{"formula": "CsInS2", "sg": "R-3m", "xc": "r²SCAN", "lowest ω_opt(Γ) (< 0 if imaginary) [cm-1]": 55.93, "mean high-frequency relative permittivity": 5.304, "long-wavelength refractive index n∞ averaged over polarisation directions": 2.303, "birefringence Δn (ne − no)": -0.171}
{"formula": "Zr5Sn3P", "sg": "P6_3/mcm", "xc": "r²SCAN", "remark": "metallic, and in good metals electrons carry most of the heat", "Pugh's ratio B/G": 1.54, "speed of sound (longitudinal) [km s⁻¹]": 5.46, "shear wave velocity [km s⁻¹]": 3.22, "mean sound velocity vm [km s⁻¹]": 3.57, "Debye temperature θD [K]": 384, "κL,min [W/mK]": 0.86}
{"formula": "KNa2CrBr6", "sg": "R3", "xc": "r2SCAN+U+rVV10", "effective density of states in the valence band at 300 K [cm^-3]": 1.2e+21, "spacing between the uppermost valence band and the next one of like spin [eV]": 0.00, "separation of the valence-band edges of the two spin channels [eV]": 0.05}
{"formula": "Ba2InAlO5", "sg": "Imma", "xc": "PBEsol", "E_f [eV atom⁻¹]": -2.6}
{"formula": "CaBaP2Te3Se3", "sg": "P1", "xc": "r2SCAN+D3(BJ)", "E_f [eV atom⁻¹]": -0.9}
{"formula": "NbAu2Co", "sg": "P4/mmm", "xc": "LDA", "density of electronic states g(E) within roughly 0.2 eV on either side of the Fermi level [states/eV per atom]": 1.502, "average vF [10⁵ m/s]": 2.018, "spin polarisation of the electronic states near the Fermi level [%]": 20.15, "largest on-site spin moment [μ_B]": 0.831}
{"formula": "Ba2MgZn3Al4", "sg": "P-4m2", "xc": "r²SCAN", "average net Bader charge per Ba atom [e]": 1.16, "average net Bader charge per Mg atom [e]": 1.36, "average net Bader charge per Zn atom [e]": -0.98, "average net Bader charge per Al atom [e]": -0.18}
{"formula": "B2Al4N5P", "sg": "P3m1", "xc": "HSE06", "lowest ω_opt(Γ) (< 0 if imaginary) [cm-1]": 37.16}
{"formula": "trinickel silicide", "sg": "Pmmn", "xc": "r²SCAN", "unscreened Drude plasma energy [eV]": 4.67, "smallest eigenvalue of the unscreened plasma frequency tensor [eV]": 4.19, "lowest bulk plasmon energy [eV]": 19.91, "localized surface plasmon resonance quality factor −ε1/ε2 at 633 nm": 0.35, "solar-weighted absorptance of an optically thick sample [%]": 37, "luminous transmittance of a 10 nm thick film [%]": 27}
{"formula": "SrIn2O4", "sg": "Pnma", "case": "on the r2SCAN structure", "xc": "G0W0 from HSE06", "computed electronic band gap [eV]": 4.3, "lab value": "band gap 3.6 eV (tunnel structure)"}
{"formula": "Er2Ta3Ir15", "sg": "P4/mmm", "case": "partner: Cu(001)", "xc": "PBEsol", "Wad on Cu(001) (PBEsol) [J/m²]": 3.67, "wetting ratio with the copper (001) surface calculated using the PBEsol functional": 1.00}
{"formula": "ScMo(BO3)2", "sg": "R-3", "case": "temperature: 300", "xc": "Boltzmann equation in r2SCAN+U", "r2SCAN+U BTE mode-averaged phonon linewidth normalized by frequency at 300 K [%]": 0.73, "relative contribution of phonon coherences to the lattice thermal conductivity at 300 K (BTE, r2SCAN+U) [%]": 1.31}